Simulation summary

## Na₂CuSb [Cmcm]
r2SCAN+rVV10 results
total magnetization per formula unit: 0.00 Bohr magnetons